Compound; Symmetry; Theory; Result
C10H16Br2N2Ni; P-1, #2; r²SCAN+rVV10; "mean net atomic charge of N from Bader analysis -1.22 e; mean net atomic charge of H from Bader analysis 0.07 e; mean net atomic charge of Ni from Bader analysis 1.04 e; mean net atomic charge of C from Bader analysis 0.16 e; mean net atomic charge of Br from Bader analysis -0.62 e"
K3NaU2S6; C2/m, #12; r²SCAN+rVV10; "mean net atomic charge of K from Bader analysis 0.80 e; mean net atomic charge of Na from Bader analysis 0.86 e; mean net atomic charge of U from Bader analysis 2.11 e; mean net atomic charge of S from Bader analysis -1.25 e"
W2CoRh; I4/mmm, #139; r2SCAN meta-GGA; "mean net atomic charge of W from Bader analysis 0.55 e; mean net atomic charge of Co from Bader analysis -0.23 e; mean net atomic charge of Rh from Bader analysis -0.87 e"
CsMnF4·2H2O; C2/c, #15; r²SCAN+U; "mean net atomic charge of Cs from Bader analysis 0.94 e; mean net atomic charge of Mn from Bader analysis 2.03 e; mean net atomic charge of O from Bader analysis -1.29 e; mean net atomic charge of H from Bader analysis 0.65 e; mean net atomic charge of F from Bader analysis -0.74 e"
Sr2AuZn; P2_1/m, #11; r2SCAN meta-GGA; "mean net atomic charge of Sr from Bader analysis 1.28 e; mean net atomic charge of Au from Bader analysis -1.71 e; mean net atomic charge of Zn from Bader analysis -0.85 e"
Hf2Mn3Si4; P2_1/c, #14; r2SCAN meta-GGA; "mean net atomic charge of Hf from Bader analysis 1.45 e; mean net atomic charge of Mn from Bader analysis 0.35 e; mean net atomic charge of Si from Bader analysis -0.99 e"
Rb3LuSb2O6; P-3m1, #164; r2SCAN meta-GGA; "mean net atomic charge of Rb from Bader analysis 0.83 e; mean net atomic charge of Lu from Bader analysis 2.26 e; mean net atomic charge of Sb from Bader analysis 1.72 e; mean net atomic charge of O from Bader analysis -1.36 e"
K3PaGe2Te6; C2/m, #12; r²SCAN+rVV10; "mean net atomic charge of K from Bader analysis 0.78 e; mean net atomic charge of Pa from Bader analysis 1.90 e; mean net atomic charge of Ge from Bader analysis 0.55 e; mean net atomic charge of Te from Bader analysis -0.89 e"
ZrPt3; P6_3/mmc, #194; r2SCAN meta-GGA; "mean net atomic charge of Zr from Bader analysis 1.95 e; mean net atomic charge of Pt from Bader analysis -0.65 e"
EuPtGa; Pnma; r2SCAN meta-GGA; "mean net atomic charge of Eu from Bader analysis 1.33 e; mean net atomic charge of Pt from Bader analysis -1.52 e; mean net atomic charge of Ga from Bader analysis 0.19 e"
MgAl4VO8; R3m, #160; r²SCAN+U; "mean net atomic charge of Mg from Bader analysis 1.74 e; mean net atomic charge of Al from Bader analysis 2.58 e; mean net atomic charge of V from Bader analysis 1.47 e; mean net atomic charge of O from Bader analysis -1.69 e"
CsNa3Hg4F12; Im-3, #204; r2SCAN meta-GGA; "mean net atomic charge of Cs from Bader analysis 0.92 e; mean net atomic charge of Na from Bader analysis 0.91 e; mean net atomic charge of Hg from Bader analysis 1.32 e; mean net atomic charge of F from Bader analysis -0.74 e"